When trigonal Hf2TiAu9 [P-3m1] is calculated with DFT-r2SCAN, the volume of the conventional unit cell is 218.4 Å³, the number of atoms in the cell is 12 and the volume per atom is 18.20 Å³.

When rhombohedral Fe3AlC [R-3m] is calculated with DFT-r2SCAN, the volume of the unit cell (hexagonal axes) is 166.5 Å³ and the number of formula units Z is 3.

We ran DFT-r2SCAN on monoclinic NaLaPdO3 [C2/m] and found that its unit-cell volume (24 atoms) is 340.6 Å³.

When (H2O2)(Cl2)2 [P21/c] is calculated with r2SCAN+D4, the volume of the unit cell is 307.0 Å³, the number of formula units Z is 2 and the volume per atom is 19.19 Å³.

We ran DFT-PBEsol on simple cubic Bi and found that its conventional cell volume is 33.43 Å³ and its number of atoms in the cell is 1.

When monoclinic C4HN5 [P21/c] is calculated with rVV10, the volume of the conventional unit cell (Z = 4) is 489.5 Å³.

We ran SevenNet-l3i5+D3(BJ) (machine-learned potential) on InScO3 [R3m] and found that its unit-cell volume (hexagonal axes, Z = 3) is 195.4 Å³.

We ran DFT-PBEsol on perovskite LaNiO3 [R-3c] and found that its conventional cell volume (hexagonal axes, 30 atoms) is 328.2 Å³.

We ran DFT-r2SCAN on HfIrGa [P-62m] and found that its cell volume V (9 atoms) is 149.8 Å³ and its volume per atom is 16.65 Å³.

When Cs2NaBiI6 [I4/mmm] is calculated with DFT-r2SCAN, the cell volume V (Z = 2) is 946.4 Å³.

When orthorhombic Ta5Pd [Cmmm] is calculated with DFT-PBEsol, the volume of the unit cell is 204.8 Å³, the number of formula units Z is 2 and the volume per atom is 17.07 Å³.

We ran DFT-r2SCAN on Ta3NbV6Ge2 [P3m1] and found that its conventional cell volume is 179.2 Å³ and its number of atoms in the cell is 12.

We ran r2SCAN+D3(BJ) on rhombohedral Ca2N [R-3m] and found that its volume of the unit cell (hexagonal axes, 9 atoms) is 212.0 Å³.

When tetragonal Sc2PtCu2 [I4/mmm] is calculated with r2SCAN+rVV10, the unit cell volume (Z = 2) is 158.3 Å³.

When Mo3WO12 [P1] is calculated with DFT-PBEsol, the unit cell volume is 216.2 Å³ and the number of formula units Z is 1.

When monoclinic Hg3In2Te6 [C2] is calculated with r2SCAN+rVV10, the volume of the conventional unit cell is 762.7 Å³ and the number of formula units Z is 2.

We ran DFT-PBEsol on cubic InN [F-43m] and found that its unit cell volume (8 atoms) is 123.5 Å³ and its volume per atom is 15.44 Å³.

When Ni8B3C [P422] is calculated with DFT-PBEsol, the unit cell volume is 101.3 Å³ and the number of atoms in the cell is 12.

When orthorhombic HfWB2 [Amm2] is calculated with DFT-PBEsol, the volume of the unit cell (Z = 2) is 89.77 Å³.

We ran DFT-r2SCAN on cubic MgNbAu2 [Fm-3m] and found that its unit cell volume (Z = 4) is 283.0 Å³ and its volume per atom is 17.69 Å³.

When face-centered cubic Al is calculated with DFT-PBE, the volume of the conventional unit cell is 65.89 Å³ and the number of atoms in the cell is 4.

We ran DFT-r2SCAN on orthorhombic ZrTaN3 [Ibca] and found that its volume of the unit cell (80 atoms) is 984.8 Å³.

When cubic NaHfOsH6 [F-43m] is calculated with DFT-r2SCAN, the cell volume V (Z = 4) is 306.4 Å³ and the volume per atom is 8.510 Å³.

We ran PW91 on tetragonal RuIr [P4/mmm] and found that its cell volume is 28.26 Å³ and its number of atoms in the cell is 2.

We ran DFT-r2SCAN on Cd5HgTe6 [P31m] and found that its unit-cell volume (12 atoms) is 423.9 Å³ and its volume per atom is 35.32 Å³.

When monoclinic Na4Mg4SbP3 [Cm] is calculated with MACE-MPA-0 (machine-learned potential), the unit cell volume is 648.1 Å³ and the number of atoms in the cell is 24.

We ran MACE-MPA-0 (machine-learned potential) on tetragonal V3Ag2 [I4/mmm] (remark: doubtful: it relaxed to a cell whose proportions differ from the given one's by over 8%) and found that its cell volume is 153.8 Å³ and its number of atoms in the cell is 10.

When orthorhombic LaYPtPd [Amm2] is calculated with optPBE-vdW, the volume of the conventional unit cell is 193.6 Å³ and the number of atoms in the cell is 8.

When trigonal NbMoAl10 [P312] is calculated with LDA+SOC, the unit-cell volume is 183.6 Å³ and the number of formula units Z is 1.

We ran MACE-MPA-0 (machine-learned potential) on tetragonal Pb2BiTaO6 [P4/mmm] and found that its unit cell volume (10 atoms) is 156.3 Å³.

When rhombohedral NiSi(OH)6 [R3] is calculated with r2SCAN+U+rVV10, the unit cell volume (hexagonal axes, 42 atoms) is 284.8 Å³ and the volume per atom is 6.780 Å³.

We ran r2SCAN+rVV10 on SrCaAsI [R3m] and found that its volume of the conventional unit cell (hexagonal axes) is 394.6 Å³ and its number of atoms in the cell is 12.